Crystal; Symmetry; Functional; Result
C12H8Cl2FeO4S8; P-1, triclinic; r2SCAN+rVV10; "elastic modulus c44 12.5 GPa; elastic modulus c55 11.3 GPa; elastic modulus c66 9.6 GPa; elastic modulus c14 1.6 GPa; elastic modulus c15 -0.6 GPa; elastic modulus c16 0.7 GPa"
Zr2O; Pnnm; r²SCAN; "elastic modulus c11 299 GPa; elastic modulus c12 105 GPa; elastic modulus c13 86.6 GPa; elastic modulus c22 292 GPa; elastic modulus c23 101 GPa; elastic modulus c33 308 GPa"
K4Ni3O6; P1; r2SCAN+U; "elastic modulus c24 -1.3 GPa; elastic modulus c25 1.0 GPa; elastic modulus c26 -13.3 GPa; elastic modulus c34 2.8 GPa; elastic modulus c35 6.3 GPa; elastic modulus c36 5.8 GPa"
Cs2Se6Y2Zr; C2/m, monoclinic; r2SCAN+rVV10; "elastic modulus c11 72.8 GPa; elastic modulus c12 20.2 GPa; elastic modulus c13 15.7 GPa; elastic modulus c22 75.4 GPa; elastic modulus c23 16.5 GPa; elastic modulus c33 57.7 GPa"
La4SnBi2Te; I-4m2; r2SCAN+rVV10; "elastic modulus c11 133 GPa; elastic modulus c12 13.7 GPa; elastic modulus c13 13.9 GPa; elastic modulus c33 134 GPa; elastic modulus c44 18.7 GPa; elastic modulus c66 16.9 GPa"
Y(HSO4)3·H2O; P-1, triclinic; r²SCAN; "elastic modulus c45 -3.4 GPa; elastic modulus c46 0.1 GPa; elastic modulus c56 3.9 GPa"
CaCuTe3Y; Cmcm, orthorhombic; r2SCAN+rVV10; "elastic modulus c44 0.4 GPa; elastic modulus c55 24.5 GPa; elastic modulus c66 30.2 GPa"
NASICON-type O24P6SrTi4; -; r²SCAN; elastic modulus c15 -2.2 GPa